DFT results

1. (010)-oriented perovskite UBaS₃ surface, S termination above U and, on the other side, BaS termination above S: r2SCAN+rVV10 mean surface energy γ 0.70 J/m²
2. Zn₁₂IrMg₆ (space group R-3, #148): DFT (r2SCAN) average QTAIM atomic volume of Mg 6.2 Å³, average QTAIM atomic volume of Ir 29.4 Å³, average QTAIM atomic volume of Zn 20.4 Å³
3. glassy W₂₅O₇₅ (at.%), Cl_O defect, site-averaged: hybrid DFT (HSE06) (remark: this method failed its lab check; a learned potential made the glass; only 1 of 6 sites gave a value) U_eff = E(q+1) + E(q−1) − 2E(q) at q = 0 0.72 eV
4. SrY2Zr6N9 (space group C2/m), compare: mixture: PBEsol against the same mixture relaxed again formation energy with respect to competing phases (PBEsol) 20 meV/atom
5. chalcopyrite AgGaS2 (space group I-42d): vdW-DF-cx elastic modulus C33 78.7 GPa, elastic modulus C44 16.4 GPa, elastic modulus C66 31.6 GPa; vs measured: C33 75.8 GPa (tetragonal, single crystal, 298 K), C44 24.1 GPa (tetragonal, single crystal, 298 K), C66 30.8 GPa (tetragonal, single crystal, 298 K)
6. CuCoTi₂ (space group P4/mmm, #123): DFT (r2SCAN) C11 221 GPa, C12 102 GPa, C13 125 GPa, C33 207 GPa, C44 82.6 GPa, C66 90.0 GPa
7. NiHf₂ (space group I4/mcm, #140): DFT (r2SCAN) energy of the highest-frequency phonon mode 27 meV
8. hexagonal MnPtGa (space group P63/mmc): PBEsol+DMFT at 600 K with a fixed double counting minimum of the magnetic-ion character at the VBM and at the CBM (DMFT, 0 if gapless or if the gap is set by a wide band) 0.00 %, DMFT average long-lived local moment per Mn atom 3.73 μB
9. NaCl-type SrSe, T = 600 K: r2SCAN+rVV10 κL 7.4 W m⁻¹ K⁻¹, lattice thermal conductivity κl in the absence of isotopic disorder 7.5 W m⁻¹ K⁻¹, lattice thermal conductivity of a polycrystal with 100 nm grains 5.6 W m⁻¹ K⁻¹, lattice heat diffusivity 5.5 mm²/s, ρc_v 1.35 MJ/(m³ K), heat-capacity-weighted anharmonic linewidth (% of frequency) 1.9
10. Mg6Ni16Si7 (space group Fm-3m): DFT (r2SCAN) average volume per atom 12.1 Å3/atom
11. AgTe2O6 (space group P-31m): DFT (r2SCAN) modulus of elasticity in shear 20.2 GPa, Young's modulus 55.8 GPa, Poisson's ratio ν 0.38, ρ 5.94 g/cc, bulk modulus of elasticity 56.7 GPa, elastic anisotropy (universal index) 5.1
12. CoScP (space group P2₁/m, #11): DFT (r2SCAN) electron occupation of the 3d subshell per scandium atom 2.1, EF-referenced center of mass of the occupied Sc 3d partial DOS -2.67 eV, electron occupation of the 3d subshell per cobalt atom 8.0, EF-referenced center of mass of the occupied Co 3d partial DOS -1.97 eV, electron occupation of the 3p subshell per phosphorus atom 3.9, EF-referenced center of mass of the occupied P 3p partial DOS -4.54 eV
13. rutile HfO2 (space group P42/mnm), C on O's site: hybrid DFT (HSE06) (remark: further charges may be stable) charge-state transition level (4+/−) referenced to the VBM 2.73 eV, charge-state transition level (4+/−) under the CBM 2.91 eV, charge-state transition level (−/2−) referenced to the VBM 3.32 eV, charge-state transition level (−/2−) under the CBM 2.32 eV
14. Rh2Ir3Cu (space group C2/c): DFT (r2SCAN) average volume per atom 13.7 Å3/atom
15. MnW₂B₂ (space group Immm, #71): DFT (r2SCAN) ΔHf -0.38 eV atom⁻¹
16. Ga₄Pt₅La₂ (space group Fmmm, #69): DFT (r2SCAN) average QTAIM atomic volume of La 21.8 Å³, average QTAIM atomic volume of Pt 22.7 Å³, average QTAIM atomic volume of Ga 14.1 Å³